Simulation summary

Task: estimate the DFT-LDA result for Lu2PtPd [Fm-3m, cubic].
Answer: unit-cell volume 300.7 Å³ and number of atoms in the cell 16

Q: What does r²SCAN give for NiHg2 [P4/mmm, tetragonal]?
A: The unit-cell volume (3 atoms) is 58.17 Å³ and the volume per atom is 19.39 Å³.

Q: What does PET-MAD-S 1.6 (machine-learned potential) give for HgTe [P63/mmc, hexagonal]?
A: The unit-cell volume is 142.3 Å³ and the number of formula units Z is 2.

Task: estimate the rev-vdW-DF2 result for ScGe2SbS5 [P3m1].
Answer: unit-cell volume 192.2 Å³, number of formula units Z 1 and volume per atom 21.36 Å³

Q: What does r²SCAN give for La2NiSe4 [Fmmm, orthorhombic]?
A: The unit-cell volume is 692.1 Å³ and the number of formula units Z is 4.

Task: estimate the PET-OMat-S (machine-learned potential) result for GeSiCSn [Pm].
Answer: unit-cell volume (Z = 2) 151.0 Å³

Q: What does r2SCAN+rVV10 give for Sb(SO4)2 [P-3m1, trigonal]?
A: The unit-cell volume is 144.7 Å³, the number of atoms in the cell is 11 and the volume per atom is 13.15 Å³.

Task: estimate the r²SCAN result for LiCl [P63mc, hexagonal].
Answer: unit-cell volume (4 atoms) 81.63 Å³

Q: What does HSEsol give for Rb2CuP3S9 [P-1, triclinic]?
A: The unit-cell volume (30 atoms) is 836.1 Å³.

Task: estimate the GGA-PBE result for BaCdOSe [Pm].
Answer: unit-cell volume (Z = 4) 399.9 Å³

Task: estimate the DFT-LDA result for CoGaSn [F-43m, cubic].
Answer: unit-cell volume (12 atoms) 194.7 Å³

Task: estimate the HSE result for Lu6Al2N [Fm-3m, cubic].
Answer: unit-cell volume (36 atoms) 820.4 Å³

Q: What does GGA-PBEsol give for RuPdSi2 [P4/mmm]?
A: The unit-cell volume is 52.26 Å³ and the number of formula units Z is 1.

Q: What does r2SCAN+rVV10 give for CaBiO2Br [C2/m, monoclinic]?
A: The unit-cell volume (20 atoms) is 386.4 Å³ and the volume per atom is 19.32 Å³.

Task: estimate the r²SCAN result for Hf3SnN [Cmcm].
Answer: unit-cell volume (Z = 4) 351.6 Å³

Task: estimate the GGA-PBE result for Na2Pt4Se3S3 [Cm].
Answer: unit-cell volume 541.3 Å³ and number of formula units Z 2

Q: What does r2SCAN+rVV10 give for SbAsTe2Se [C2/m, monoclinic]?
A: The unit-cell volume is 584.6 Å³ and the number of atoms in the cell is 20.

Task: estimate the DFT-LDA result for Ga2Al2P3Sb [P3m1, trigonal].
Answer: unit-cell volume (8 atoms) 173.9 Å³ and volume per atom 21.74 Å³

Task: estimate the GGA-PBEsol result for Ag3Ru4 [R-3m, rhombohedral].
Answer: unit-cell volume (hexagonal axes, 21 atoms) 309.8 Å³

Task: estimate the r2SCAN+rVV10 result for Y5PtTe4 [I4/mmm, tetragonal].
Answer: unit-cell volume (20 atoms) 559.6 Å³

Task: estimate the MACE-MPA-0+D3(BJ) (machine-learned potential) result for AuI [P42/ncm, tetragonal].
Answer: unit-cell volume (8 atoms) 252.9 Å³ and volume per atom 31.62 Å³

Q: What does MS-PBEl give for Mg2Hf2SbAs [Cmcm, orthorhombic]?
A: The unit-cell volume (24 atoms) is 516.7 Å³.

Q: What does r²SCAN give for Al2O3 [P21/c, monoclinic]?
A: The unit-cell volume is 740.0 Å³ and the number of atoms in the cell is 80.

Task: estimate the r²SCAN result for Ti2Nb4Al4C9 [R-3m, rhombohedral].
Answer: unit-cell volume (hexagonal axes) 628.1 Å³ and number of formula units Z 3

Q: What does r²SCAN give for Hf6Ge11 [P1, triclinic]?
A: The unit-cell volume is 312.5 Å³ and the number of formula units Z is 1.

Q: What does GGA-PBE give for Cr(OH)3 [P31m, trigonal]?
A: The unit-cell volume (Z = 2) is 117.5 Å³.

Task: estimate the GGA-PBE result for Ge3SeS5 [C2, monoclinic].
Answer: unit-cell volume 1104 Å³ and number of atoms in the cell 36

Task: estimate the DFT-LDA result for La4As3P [Pm-3m, cubic].
Answer: unit-cell volume 219.9 Å³ and number of formula units Z 1

Task: estimate the r²SCAN result for Sn3Ge5 [P3m1].
Answer: unit-cell volume 219.1 Å³ and number of formula units Z 1

Task: estimate the r²SCAN result for Mg6Zn2Al [Immm, orthorhombic].
Answer: unit-cell volume 721.4 Å³ and number of formula units Z 4

Q: What does r2SCAN+D3(BJ) give for YPSe4 [P-1, triclinic]?
A: The unit-cell volume is 323.0 Å³, the number of formula units Z is 2 and the volume per atom is 26.92 Å³.

Task: estimate the PET-OMat-S (machine-learned potential) result for TaPdNi2 [P4/mmm, tetragonal].
Answer: unit-cell volume 54.13 Å³, number of atoms in the cell 4 and volume per atom 13.53 Å³